Q: What does r2SCAN+rVV10 give for Ba2 Hg1 Sb2 [Cmc21]?
A: The B_0 is 33 GPa.

Q: What does DFT-PBEsol give for Cd1 Hg2 S4 Zn1 [Cm]?
A: The B_0 is 64 GPa.

Task: estimate the DFT-r2SCAN result for Ag1 Ru1 Sc2 [Fm-3m].
Answer: B_0 122 GPa

Task: estimate the DFT-r2SCAN result for SrCa2Ga6 [P6/mmm].
Answer: B_0 50 GPa

Task: estimate the DFT-r2SCAN result for Bi1 O2 Tb2 [I4/mmm].
Answer: B_0 77 GPa

Q: What does DFT-r2SCAN give for Cd2 Pb2 S5 Sn1 [R3m]?
A: The B_0 is 67 GPa.

Task: estimate the r2SCAN+rVV10 result for C12H38B4N2O6 [P-1].
Answer: B_0 11 GPa

Q: What does DFT-r2SCAN give for Ca4Rh7Sb6 [Im-3m]?
A: The B_0 is 108 GPa.

Q: What does DFT-r2SCAN give for Ca2 Fe3 Ge4 Ru1 [P1]?
A: The B_0 is 92 GPa.

Task: estimate the DFT-r2SCAN result for In1 Rh2 Y2 [Immm].
Answer: B_0 109 GPa

Q: What does DFT-r2SCAN give for Al1 Au4 In2 Sr1 [R-3m]?
A: The B_0 is 64 GPa.

Q: What does DFT-PBEsol give for TiZnNi6 [Cmmm]?
A: The B_0 is 205 GPa.

Task: estimate the DFT-r2SCAN result for CaCu2Al3 [Cmcm].
Answer: B_0 78 GPa

Task: estimate the DFT-r2SCAN result for N6 Sc1 Y2 Zr3 [C2/m].
Answer: B_0 221 GPa

Task: estimate the DFT-r2SCAN result for Ta6W2Mo [C2/m].
Answer: B_0 231 GPa

Q: What does DFT-r2SCAN give for Fe1 Mn6 [I4/mmm]?
A: The B_0 is 82 GPa.